Computed values

La2AgGa in Fm-3m was studied in DFT-r2SCAN, where its ΔH_f equals -0.5 eV atom⁻¹.